First-principles data

GGA-PBEsol predicts that La2SbSe (Imma, No. 74) has a cell volume V (Z = 8) of 976.0 Å³ and a volume per atom of 30.50 Å³.
PET-MAD-S 1.6 (machine-learned potential) predicts that In6ZrHf (P4/mmm, No. 123) has a cell volume V of 353.0 Å³ and a number of atoms in the cell of 16.
PET-OMATPES (a learned potential that was trained on r²SCAN), at its own relaxed structure and not DFT's gives Heusler SnMnNi2 (Fm-3m, No. 225) a cell volume V (Z = 4) of 218.6 Å³.
GGA-PBEsol predicts that In7TlTe4 (Cm, No. 8) has a cell volume V of 738.7 Å³ and a number of formula units Z of 2.
RPBE predicts that Nb2CuTl3Se12 (P21/c, No. 14) (remark: it relaxed far from the starting structure) has a cell volume V of 2836 Å³ and a number of atoms in the cell of 72.
GGA-PBE gives SrZnSb2 (Pnma) a cell volume V (Z = 4) of 455.7 Å³.
r²SCAN+SOC gives TiW3C2Ge2 (P3m1, No. 156) a cell volume V (Z = 1) of 106.1 Å³.
GGA-PBEsol predicts that Zn4Se3S (P-43m) has a cell volume V (8 atoms) of 172.7 Å³ and a volume per atom of 21.58 Å³.
HSE predicts that Pt5Cr (Pm, No. 6) has a cell volume V of 91.24 Å³ and a number of formula units Z of 1.
HSE gives CrInCs2Cl6 (Fm-3m, No. 225) (remark: not the ground state) a cell volume V (40 atoms) of 1256 Å³.
HSEsol gives lorándite TlAsS2 a cell volume V of 818.6 Å³ and a number of formula units Z of 8.
SevenNet-0 (machine-learned potential) predicts that AlTi6N7 (C2/m, No. 12) has a cell volume V (28 atoms) of 266.8 Å³ and a volume per atom of 9.530 Å³.
HSE predicts that Co2BiO6 (P42/mnm, No. 136) has a cell volume V (18 atoms) of 188.6 Å³.
GGA-PBE predicts that Hf2Ba2N3F3 (P-4m2, No. 115) has a cell volume V of 158.4 Å³ and a number of formula units Z of 1.
r²SCAN gives Pt8Pd2Fe (C2/m, No. 12) a cell volume V of 330.0 Å³, a number of atoms in the cell of 22 and a volume per atom of 15.00 Å³.
r²SCAN gives Ca6SnSiO2 (Fm-3m) a cell volume V of 867.4 Å³, a number of atoms in the cell of 40 and a volume per atom of 21.69 Å³.